Simulation summary

Q: What does r2SCAN, harmonic give for OsIr$_{2}$Te$_{6}$ [Pnma] (element: Te)?
A: The ratio of the frequencies just above and just below the lowest phonon gap in r2SCAN (1 for a gapless spectrum) is 1, the zero-point vibrational energy (ZPVE) from the r2SCAN meta-GGA is 27.4 meV/atom, the vibrational entropy S$_{vib}$ at 298 K (r2SCAN) is 320.4 J/(mol K), the average vibrational frequency of Te (r2SCAN) is 151 cm^-1, the mean force constant of Te (r2SCAN) is 185 N/m and the r2SCAN rms vibrational amplitude of Te per Cartesian direction at 0 K is 0.0317 Å.

Q: What does r2SCAN, harmonic give for orthorhombic SnSrO$_{3}$ [Pnma]?
A: The ratio of the frequencies just above and just below the lowest phonon gap in r2SCAN (1 for a gapless spectrum) is 1.09, the zero-point vibrational energy (ZPVE) from the r2SCAN meta-GGA is 57.9 meV/atom and the vibrational entropy S$_{vib}$ at 298 K (r2SCAN) is 112.0 J/(mol K).

Task: estimate the r2SCAN, harmonic result for AlBiO$_{3}$ [P2$_{1}$2$_{1}$2$_{1}$].
Answer: ratio of the frequencies just above and just below the lowest phonon gap in r2SCAN (1 for a gapless spectrum) 1.05, zero-point vibrational energy (ZPVE) from the r2SCAN meta-GGA 69.6 meV/atom and vibrational entropy S$_{vib}$ at 298 K (r2SCAN) 107.0 J/(mol K)

Task: estimate the r2SCAN, harmonic result for FeMn$_{2}$B$_{2}$ [P4/mbm].
Answer: ratio of the frequencies just above and just below the lowest phonon gap in r2SCAN (1 for a gapless spectrum) 1.5, zero-point vibrational energy (ZPVE) from the r2SCAN meta-GGA 68.4 meV/atom and vibrational entropy S$_{vib}$ at 298 K (r2SCAN) 83.0 J/(mol K)

Q: What does r2SCAN, harmonic give for PbSrGeO$_{4}$ [P2$_{1}$2$_{1}$2$_{1}$]?
A: The ratio of the frequencies just above and just below the lowest phonon gap in r2SCAN (1 for a gapless spectrum) is 1.09, the zero-point vibrational energy (ZPVE) from the r2SCAN meta-GGA is 56.7 meV/atom and the vibrational entropy S$_{vib}$ at 298 K (r2SCAN) is 182.0 J/(mol K).

Task: estimate the r2SCAN, harmonic result for HgCu$_{2}$SiTe$_{2}$Se$_{2}$ [Fmm2] (element: Hg).
Answer: ratio of the frequencies just above and just below the lowest phonon gap in r2SCAN (1 for a gapless spectrum) 1.77, zero-point vibrational energy (ZPVE) from the r2SCAN meta-GGA 26.6 meV/atom, vibrational entropy S$_{vib}$ at 298 K (r2SCAN) 326.4 J/(mol K), average vibrational frequency of Hg (r2SCAN) 56 cm^-1 and mean force constant of Hg (r2SCAN) 59 N/m

Task: estimate the r2SCAN, harmonic result for Ir$_{20}$Ca$_{9}$Ba [P$\bar{3}$m1].
Answer: ratio of the frequencies just above and just below the lowest phonon gap in r2SCAN (1 for a gapless spectrum) 1.03, zero-point vibrational energy (ZPVE) from the r2SCAN meta-GGA 26.8 meV/atom and vibrational entropy S$_{vib}$ at 298 K (r2SCAN) 1095 J/(mol K)

Task: estimate the harmonic phonons (r2SCAN, with PBEsol+U's Born charges) result for HfNiF$_{6}$ [R$\bar{3}$].
Answer: ratio of the frequencies just above and just below the lowest phonon gap in r2SCAN (1 for a gapless spectrum) 1.37, zero-point vibrational energy (ZPVE) from the r2SCAN meta-GGA 51.4 meV/atom, vibrational entropy S$_{vib}$ at 298 K (r2SCAN) 201.6 J/(mol K) and constant-volume heat capacity at 298 K (r2SCAN, harmonic approximation) 167.2 J/(mol K)